Calculated properties

| Formula | Space group | System | Method | Remark | Result |
|---|---|---|---|---|---|
| ordered Mo0.25W0.75O3 | No. 1 | - | HISS | - | highest phonon frequency at q = 0 for the cell used in the calculation 1142 cm-1; E_mix (ref. WO3 and MoO3, both P21/c) 3.712 meV/atom |
| FeLa3O | No. 221 | - | r2SCAN | doubtful: the result may have an error that comes from the set-up or the analysis | highest phonon frequency at q = 0 for the cell used in the calculation 350.7 cm-1 |
| In2FrCl3 | No. 139 | - | PBEsol | - | highest phonon frequency at q = 0 for the cell used in the calculation 156.3 cm-1 |
| AlGa3Sb3As | No. 6 | - | r2SCAN | - | highest phonon frequency at q = 0 for the cell used in the calculation 334.3 cm-1; E_mix (ref. Ga3AlAs4 and Ga3AlSb4, both Pm) 34.71 meV/atom |
| SSe2 | No. 92 | - | HSE06 | - | highest phonon frequency at q = 0 for the cell used in the calculation 267.5 cm-1 |
| CuRhTe4 | No. 10 | - | PET-OMat-S (machine-learned potential) | - | highest phonon frequency at q = 0 for the cell used in the calculation 209.8 cm-1 |
| ZnCuP2O7 | No. 12 | - | SevenNet-l3i5 (machine-learned potential) | not the ground state | highest phonon frequency at q = 0 for the cell used in the calculation 1103 cm-1; energy difference ΔE with respect to the C2 ordered configuration 0.259 meV/atom |
| Al4S4TeSe | No. 44 | - | LDA | - | highest phonon frequency at q = 0 for the cell used in the calculation 495.7 cm-1; E_mix (ref. Al2S2Se and Al2S2Te, both I41md) 1.375 meV/atom |
| HgAg2GeSe2Te2 | No. 40 | - | PET-OMAD-S (machine-learned potential) | - | highest phonon frequency at q = 0 for the cell used in the calculation 227.4 cm-1; energy difference ΔE with respect to the Fmm2 ordered configuration 67.00 meV/atom |
| Al4CoNi | P2/m | - | PET-OMat-S (machine-learned potential) | - | highest phonon frequency at q = 0 for the cell used in the calculation 442.7 cm-1 |
| PbB2Se2S2 | C2 | - | r2SCAN | - | highest phonon frequency at q = 0 for the cell used in the calculation 751.1 cm-1; E_mix (ref. PbB2Se4 and PbB2S4, both I422) 5.484 meV/atom |
| BeZn3SeTeS2 | Pmm2 | - | r²SCAN+D3(BJ) | - | highest phonon frequency at q = 0 for the cell used in the calculation 509.0 cm-1; E_mix (ref. BeZn3SeTe3 and BeZn3SeS3, both Pmm2) 36.81 meV/atom |
| Zn3Mg3S2Se2Te2 | No. 5 | - | r2SCAN | - | highest phonon frequency at q = 0 for the cell used in the calculation 324.3 cm-1; E_mix (ref. Mg3SSeTe and Zn3SSeTe, both Imm2) -11.76 meV/atom |
| MgCa4Te5 | No. 71 | - | HISS | - | highest phonon frequency at q = 0 for the cell used in the calculation 218.2 cm-1 |
| As4SOSe4 | Cm | - | rVV10 | - | highest phonon frequency at q = 0 for the cell used in the calculation 575.4 cm-1 |
| ZnPbCdMgSe4 | No. 82 | - | HSE06 | - | highest phonon frequency at q = 0 for the cell used in the calculation 260.9 cm-1; E_mix (ref. Mg2PbZnSe4 and Cd2PbZnSe4, both I-42m) 0.199 meV/atom |
| Cu4Ag2PdIn3Sn2 | Pm | - | PET-OMAD-S (machine-learned potential) | - | highest phonon frequency at q = 0 for the cell used in the calculation 223.1 cm-1 |
| AgF3 | No. 167 | on the lattice of CuF3 | LDA | doubtful: it relaxed to a cell whose proportions differ from the given one's by over 8% | highest phonon frequency at q = 0 for the cell used in the calculation 621.1 cm-1 |
| AlLuY2O | No. 123 | - | MACE-MPA-0 (machine-learned potential) | - | highest phonon frequency at q = 0 for the cell used in the calculation 361.3 cm-1 |
| Gd3Pd2Rh4In3 | Imm2 | - | PET-OMat-S (machine-learned potential) | - | highest phonon frequency at q = 0 for the cell used in the calculation 154.9 cm-1 |
| LaSbAs2O8 | No. 82 | - | MACE-MPA-0+D3(BJ) (machine-learned potential) | - | highest phonon frequency at q = 0 for the cell used in the calculation 773.2 cm-1 |
| SiO2 | No. 82 | - | PBEsol | - | highest phonon frequency at q = 0 for the cell used in the calculation 1160 cm-1 |
| Li4Zn4As3P | Cm | - | r2SCAN | - | highest phonon frequency at q = 0 for the cell used in the calculation 330.4 cm-1; E_mix (ref. LiZnAs and LiZnP, both P63mc) 3.019 meV/atom |
| NaN3 | No. 12 | - | PBEsol | - | highest phonon frequency at q = 0 for the cell used in the calculation 2178 cm-1 |